DFT results

Calculations on Ba3Pb2Cl10 in R-3m, No. 166 with r²SCAN+rVV10 yield an electron eff. mass (ab plane) of 0.86 m0.